At the r²SCAN+rVV10 level, Sr2Sb (103) [I4/mmm, tetragonal] (top layer Sr, then Sr and Sb) shows an E_vac − EF of 2.8 eV.
At the r²SCAN level, LaZn2Al (001) [Cmcm, orthorhombic] (top layer Zn, then Zn) shows an E_vac − EF of 4.0 eV.
At the r²SCAN level, NdPt5 (10-10) [P6/mmm, hexagonal] (top layer Pt, then 2 Pt) shows an E_vac − EF of 5.5 eV.
According to r²SCAN, Zr5Sb3S (10-10) [P63/mcm, hexagonal] (top layer Sb, then Zr) has an E_vac − EF of 4.3 eV.
At the GGA-PBEsol level, tetragonal GeP (110) [I4mm, tetragonal] (slab thickness = 5.0 Å) shows an E_vac − EF of 5.0 eV.
According to r²SCAN, the (101) surface of Hf2NbSb [P4/mmm] (ending in Hf over Sb) has an E_vac − EF of 3.3 eV.
At the r²SCAN+rVV10 level, Pt2Ni2Cu5Al (100) [C2, monoclinic] (slab thickness = 6.3 Å) shows an E_vac − EF of 5.1 eV.
At the r²SCAN+SOC level, the (001) surface of Pd8Zn2As [Immm] (6.6 Å film) shows an E_vac − EF of 4.9 eV.
At the r²SCAN level, V3B4 (112) [Immm, orthorhombic] shows an E_vac − EF of 4.7 eV.
According to r²SCAN, Tm13In2 (-211) [P-1, triclinic] has an E_vac − EF of 3.6 eV.
At the GGA-PBEsol level, Nb6Mo5Mn (001) [Immm, orthorhombic] (slab thickness = 6.7 Å) shows an E_vac − EF of 4.7 eV.
At the r²SCAN level, Sc2SiBSe (10-12) [P63/mmc, hexagonal] shows an E_vac − EF of 3.5 eV.
According to r²SCAN, Hf3ZnN (010) [Cmcm, orthorhombic] (top layer Zn, then 2 Hf) has an E_vac − EF of 4.5 eV.
According to HSE12s+SOC, TiTaW2 (110) [F-43m, cubic] (slab thickness = 6.7 Å) has an E_vac − EF of 4.8 eV.
According to HSE12, Ta2Nb2CN3 (11-20) [P-3m1, trigonal] (slab thickness = 7.7 Å) has an E_vac − EF of 4.0 eV.
At the HSE level, IrPdSi2 (010) [P21/m, monoclinic] (slab thickness = 8.8 Å) shows an E_vac − EF of 4.8 eV.
According to HSE, the (100) surface of MnRh2Sb [I4/mmm] (6.1 Å film) has an E_vac − EF of 4.4 eV.
According to r²SCAN, the (110) surface of Fe14GaGe [Cmmm] (ending in Fe3Ga over 4 Fe) has an E_vac − EF of 4.2 eV.
According to r²SCAN, U2NiGe2 (111) [C2/m, monoclinic] has an E_vac − EF of 3.7 eV.
At the r²SCAN+rVV10 level, anti-Th3P4-type Yb4As3 (100) (top layer 2 Yb, then 2 As) shows an E_vac − EF of 3.0 eV.
At the GGA-PBEsol level, a neutral Hf-on-Sn antisite defect (site 1 of 2) in a sheet of HfNbSn2S8 (36-site supercell) shows an E_vac − EF of 5.7 eV.
According to r²SCAN, the (10-11) surface of WFe2 [P63/mmc] (ending in half a plane of Fe over 2 Fe) has an E_vac − EF of 4.3 eV.
According to GGA-PBEsol, Nb8V10Sn5SbH2 (123) [Pmmm, orthorhombic] has an E_vac − EF of 4.0 eV.
According to GGA-PBEsol, Tb2Ni2Zn (013) [Immm, orthorhombic] (spin-unpolarized) has an E_vac − EF of 3.3 eV.
At the r²SCAN level, the (011) surface of Sr3Ag2Ga9 [Immm] shows an E_vac − EF of 3.7 eV.
At the HISS level, Ta8V (100) [I4/mmm, tetragonal] (slab thickness = 9.7 Å) shows an E_vac − EF of 3.8 eV.
At the r²SCAN level, spinel Ni3O4 (100) (top layer a half layer of Ni, then Ni2O4) shows an E_vac − EF of 5.5 eV.
According to rev-vdW-DF2, LaPd2Ga (11-20) [R-3m, rhombohedral] (slab thickness = 13.1 Å) has an E_vac − EF of 3.8 eV.
According to r²SCAN, D03 LaMg3 (210) has an E_vac − EF of 3.3 eV.
At the optPBE-vdW level, the (001) surface of Ca8PN4 [F-43m] (5.2 Å film) (remark: doubtful) shows an E_vac − EF of 2.6 eV.
At the r²SCAN+rVV10 level, Bi3SeS3 (001) [P21/m, monoclinic] (top layer SeS, then 2 Bi) shows an E_vac − EF of 3.4 eV.
According to GGA-PBEsol, FeCo4Ni2 (11-20) [R3m, rhombohedral] (slab thickness = 6.1 Å) has an E_vac − EF of 4.5 eV.